Sn₄AuPd₅ (No. 71) by DFT-r2SCAN -> reflectance at 450 nm 51 %, reflectance at 550 nm 60 %, reflectance at 633 nm 63 %, reflectance at 650 nm 65 %